[DFT-r2SCAN] Al3InSbAs3 (P1, triclinic): unit cell volume = 411.8 Å³, number of atoms in the cell = 16, volume per atom = 25.74 Å³
[DFT (LDA)] In2GaAs3 (I-4m2): unit-cell volume (12 atoms) = 306.3 Å³
[DFT (LDA)] HgGaCl4 (P-1): unit cell volume = 284.7 Å³, number of formula units Z = 2
[PBE+D3(BJ)] B1 BaSe: unit cell volume (8 atoms) = 292.1 Å³, volume per atom = 36.52 Å³
[DFT-r2SCAN] BaPd5 intermetallic (P6/mmm, hexagonal): conventional cell volume (Z = 1) = 116.2 Å³, volume per atom = 19.37 Å³
[DFT-r2SCAN] AlLiSiO4 (Pc, monoclinic): volume of the unit cell (14 atoms) = 161.0 Å³, volume per atom = 11.50 Å³
[PET-OMat-S (machine-learned potential)] Ga5N2P2As (R3m, rhombohedral): unit-cell volume (hexagonal axes, Z = 3) = 528.0 Å³
[DFT-PBE] dysprosium nickel aluminum sulfide Dy3NiAlS7 (P6_3, hexagonal): volume of the conventional unit cell (24 atoms) = 486.0 Å³
[DFT-PBEsol] Co4Ba4Si3Ge (I4mm, tetragonal): conventional cell volume (24 atoms) = 601.2 Å³
[MACE-MPA-0 (machine-learned potential)] Al9NiPt5 intermetallic (R3, rhombohedral): volume of the unit cell (hexagonal axes) = 712.1 Å³, number of formula units Z = 3
[HSE06+D3] Hf3Se2S3Te (P1, triclinic): conventional cell volume (9 atoms) = 228.2 Å³
[r2SCAN+U+rVV10] BiAsTe3 (C2/m, monoclinic): volume of the unit cell (Z = 4) = 640.4 Å³
[r2SCAN+rVV10] thallium bismuth bromide TlBiBr4 (C2/c, monoclinic): volume of the unit cell = 894.5 Å³, number of formula units Z = 4
[SCAN+rVV10] GaAlCO (Pmm2, orthorhombic): volume of the unit cell = 46.21 Å³, number of formula units Z = 1, volume per atom = 11.55 Å³
[PET-OMat-S (machine-learned potential)] L11 PdPt (R-3m, rhombohedral): unit cell volume (hexagonal axes, 6 atoms) = 92.25 Å³
[DFT-PBEsol] CdMnSe2 (Pmm2) (remark: not the ground state): unit-cell volume = 314.9 Å³, number of formula units Z = 3
[HISS] magnesium lanthanum gallium nitride MgLa2GaN (P4/mmm, tetragonal): cell volume (Z = 1) = 113.4 Å³, volume per atom = 22.67 Å³
[DFT-r2SCAN] Sr4Ni3C5 (C2/m): unit cell volume (24 atoms) = 424.8 Å³
[PET-OMat-S (machine-learned potential)] Mn3Ga (Pm-3n): volume of the conventional unit cell = 92.99 Å³, number of atoms in the cell = 8
[DFT-PBE] Tl3SbS3 (R3m, rhombohedral): unit cell volume (hexagonal axes, 21 atoms) = 637.4 Å³
[SevenNet-l3i5 (machine-learned potential)] Nb4VRu5 intermetallic (P4/mmm, tetragonal): cell volume V = 156.6 Å³, number of formula units Z = 1
[rev-vdW-DF2] barium zirconium titanium sulfide Ba2ZrTiS6 (P-3m1, trigonal): unit cell volume = 243.4 Å³, number of atoms in the cell = 10, volume per atom = 24.34 Å³
[modified Tersoff (force field)] Si (C2/m, monoclinic): unit cell volume (16 atoms) = 335.1 Å³, volume per atom = 20.94 Å³
[DFT-r2SCAN] MoNi4 (C2/m): volume of the conventional unit cell = 117.4 Å³, number of formula units Z = 2, volume per atom = 11.74 Å³
[r2SCAN+U] magnesium bromide MgBr2 (P-3m1, trigonal): unit-cell volume = 83.94 Å³, number of atoms in the cell = 3, volume per atom = 27.98 Å³
[DFT-r2SCAN] La6MgCo2 intermetallic (Immm, orthorhombic): conventional cell volume = 1058 Å³, number of atoms in the cell = 36, volume per atom = 29.38 Å³
[DFT-PBEsol] AlIn2As2Sb (Imm2, orthorhombic): cell volume V (Z = 2) = 341.3 Å³
[r2SCANh] Cu2InPSe4 (I-42m, tetragonal): cell volume (16 atoms) = 381.4 Å³
[GFN1-xTB (tight binding)] platinum selenide Pt6Se (R-3m, rhombohedral): volume of the conventional unit cell (hexagonal axes) = 361.9 Å³, number of atoms in the cell = 21
[DFT-r2SCAN] YRuB2 (Pnma): unit cell volume = 198.9 Å³, number of formula units Z = 4
[DFT-r2SCAN] Y2Ni4RhSi3 (P-4m2): volume of the unit cell = 149.5 Å³, number of atoms in the cell = 10, volume per atom = 14.95 Å³
[PET-OMat-S (machine-learned potential)] CaAgP (P-62m): unit cell volume = 181.9 Å³, number of formula units Z = 3